Calculated properties

ZrTaGe2Sb2 [P4mm] was studied in DFT (r2SCAN), where its formation energy relative to the convex hull equals 15 meV/atom, its cohesive energy (E_coh) equals 4.85 eV per atom, its density of states at the Fermi level equals 0.27 per eV per atom, its bare electronic specific heat coefficient γ equals 3.84 mJ/(mol K²), its theoretical density equals 9.12 g/cm³ and its energy of formation including the spin-orbit interaction equals -0.434 eV per atom.
AgPtTe4 [P2/m] was studied in r²SCAN+rVV10, where its formation energy relative to the convex hull equals 30 meV/atom, its cohesive energy (E_coh) equals 3.42 eV per atom, its density of states at the Fermi level equals 0.41 per eV per atom, its bare electronic specific heat coefficient γ equals 5.88 mJ/(mol K²), its theoretical density equals 8.69 g/cm³ and its energy of formation including the spin-orbit interaction equals -0.191 eV per atom.
Within DFT (r2SCAN), Mg3Rh2Zn [Cmmm] is found to have a formation energy relative to the convex hull of 41 meV/atom, a cohesive energy (E_coh) of 3.32 eV per atom, a density of states at the Fermi level of 0.50 per eV per atom, a bare electronic specific heat coefficient γ of 7.14 mJ/(mol K²) and a theoretical density of 6.22 g/cm³.
ZnIn2Bi [P4/mmm] was studied in r²SCAN+rVV10, where its formation energy relative to the convex hull equals 139 meV/atom, its cohesive energy (E_coh) equals 2.26 eV per atom, its density of states at the Fermi level equals 0.36 per eV per atom, its bare electronic specific heat coefficient γ equals 3.44 mJ/(mol K²), its theoretical density equals 8.54 g/cm³ and its energy of formation including the spin-orbit interaction equals 0.123 eV per atom.
Y2PdAg6 [C2/m] was studied in DFT (r2SCAN), where its formation energy relative to the convex hull equals 68 meV/atom, its cohesive energy (E_coh) equals 3.56 eV per atom, its density of states at the Fermi level equals 0.38 per eV per atom, its bare electronic specific heat coefficient γ equals 8.01 mJ/(mol K²) and its theoretical density equals 8.85 g/cm³.
Pd4PtAu4 [I4/mmm] was studied in DFT (r2SCAN), where its formation energy relative to the convex hull equals 34 meV/atom, its cohesive energy (E_coh) equals 4.04 eV per atom, its density of states at the Fermi level equals 0.54 per eV per atom, its bare electronic specific heat coefficient γ equals 11.43 mJ/(mol K²), its theoretical density equals 16.18 g/cm³ and its energy of formation including the spin-orbit interaction equals -0.075 eV per atom.
Within DFT (r2SCAN), CoNi14In [Amm2] is found to have a formation energy relative to the convex hull of 93 meV/atom, a cohesive energy (E_coh) of 4.46 eV per atom, a density of states at the Fermi level of 1.18 per eV per atom, a bare electronic specific heat coefficient γ of 44.6 mJ/(mol K²) and a theoretical density of 9.30 g/cm³.
Within DFT (r2SCAN), Y2CuAs [Amm2] is found to have a formation energy relative to the convex hull of 94 meV/atom, a cohesive energy (E_coh) of 4.69 eV per atom, a density of states at the Fermi level of 0.49 per eV per atom, a bare electronic specific heat coefficient γ of 4.60 mJ/(mol K²) and a theoretical density of 5.96 g/cm³.
Within DFT (r2SCAN), YCo4As2 [P42/mnm] is found to have a formation energy relative to the convex hull of 107 meV/atom, a cohesive energy (E_coh) of 4.58 eV per atom, a density of states at the Fermi level of 0.62 per eV per atom, a bare electronic specific heat coefficient γ of 10.29 mJ/(mol K²) and a theoretical density of 7.94 g/cm³.
BaNbRuAs2 [I-4m2] was studied in DFT (r2SCAN), where its formation energy relative to the convex hull equals 66 meV/atom, its cohesive energy (E_coh) equals 4.92 eV per atom, its density of states at the Fermi level equals 0.51 per eV per atom, its bare electronic specific heat coefficient γ equals 6.05 mJ/(mol K²) and its theoretical density equals 7.09 g/cm³.
Rh2MnSi [P4/mmm] was studied in DFT (r2SCAN), where its formation energy relative to the convex hull equals 0.0 meV/atom, its cohesive energy (E_coh) equals 5.44 eV per atom, its density of states at the Fermi level equals 0.19 per eV per atom, its bare electronic specific heat coefficient γ equals 1.80 mJ/(mol K²) and its theoretical density equals 8.99 g/cm³.
Within DFT (r2SCAN), CaCoRhB2 [I-4m2] is found to have a formation energy relative to the convex hull of 71 meV/atom, a cohesive energy (E_coh) of 5.38 eV per atom, a density of states at the Fermi level of 0.16 per eV per atom, a bare electronic specific heat coefficient γ of 1.85 mJ/(mol K²) and a theoretical density of 5.47 g/cm³.
Within DFT (r2SCAN), La2Mg3Pd2 [C2/m] is found to have a formation energy relative to the convex hull of 29 meV/atom, a cohesive energy (E_coh) of 3.59 eV per atom, a density of states at the Fermi level of 0.60 per eV per atom, a bare electronic specific heat coefficient γ of 9.87 mJ/(mol K²) and a theoretical density of 5.59 g/cm³.
Within DFT (r2SCAN), La3Pt [Pnma] is found to have a formation energy relative to the convex hull of 9 meV/atom, a cohesive energy (E_coh) of 5.06 eV per atom, a density of states at the Fermi level of 0.84 per eV per atom, a bare electronic specific heat coefficient γ of 7.96 mJ/(mol K²), a theoretical density of 7.88 g/cm³ and an energy of formation including the spin-orbit interaction of -0.684 eV per atom.
SrCu2Ga3 [P6/mmm] was studied in DFT (r2SCAN), where its formation energy relative to the convex hull equals 43 meV/atom, its cohesive energy (E_coh) equals 3.34 eV per atom, its density of states at the Fermi level equals 0.26 per eV per atom, its bare electronic specific heat coefficient γ equals 3.72 mJ/(mol K²) and its theoretical density equals 6.69 g/cm³.
Sc3Ni2RhSn3 [P-62m] was studied in DFT (r2SCAN), where its formation energy relative to the convex hull equals 15 meV/atom, its cohesive energy (E_coh) equals 4.80 eV per atom, its density of states at the Fermi level equals 0.36 per eV per atom, its bare electronic specific heat coefficient γ equals 7.56 mJ/(mol K²), its theoretical density equals 7.27 g/cm³ and its energy of formation including the spin-orbit interaction equals -0.727 eV per atom.